DFT results

compound, symmetry, method, result
Ni3Pt5Si4, I-42m, PET-OMat-S (machine-learned potential), unit cell volume (24 atoms) 350.4 Å³
FeCr₂Br₆, "Cc, monoclinic", r²SCAN+U+rVV10, conventional cell volume (36 atoms) 936.0 Å³
Ag₃SO₄, "Fm3̄m, cubic", LDA, unit-cell volume (64 atoms) 817.3 Å³
Al₂BiSb, "I4̄2d, tetragonal", r²SCAN+rVV10, cell volume 487.4 Å³; number of formula units Z 4; volume per atom 30.46 Å³
ReNiSn, "P4̄3m, cubic", r2SCAN, volume of the unit cell (Z = 4) 201.5 Å³
TlRe₆Se₈Cl₃, "P1̄, triclinic", r2SCAN, volume of the conventional unit cell 868.7 Å³; number of atoms in the cell 36; volume per atom 24.13 Å³
OsSiTe, "P2₁/c, monoclinic", r²SCANh, unit cell volume (12 atoms) 221.9 Å³; volume per atom 18.49 Å³
NiPt6Cu5, P2/m, r2SCAN, unit-cell volume 161.0 Å³; number of formula units Z 1
BeZnHgTe3, Cc, PBEsol, volume of the conventional unit cell (24 atoms) 661.2 Å³
Ca₂Fe₂O₄BrCl, "Cm, monoclinic", PBEsol, unit-cell volume 322.3 Å³; number of formula units Z 2
ScTi₂Al₅, "P4/mmm, tetragonal", r2SCAN, cell volume V 133.9 Å³; number of formula units Z 1
Tl₄CdHgSi₂Se₈, "P4̄2m, tetragonal", SCAN, volume of the unit cell 437.2 Å³; number of formula units Z 1
PbSbO3, Pm-3m, r2SCAN, unit cell volume (Z = 1) 72.75 Å³
MoSn₅, "I4/mcm, tetragonal", r2SCAN, unit cell volume (24 atoms) 569.9 Å³; volume per atom 23.75 Å³
Ti₃Ni₄Si₄, "Immm, orthorhombic", r2SCAN, cell volume (22 atoms) 281.6 Å³; volume per atom 12.80 Å³
ZrRu₄Sn₃, "I4/mmm, tetragonal", r2SCAN, unit cell volume 264.5 Å³; number of formula units Z 2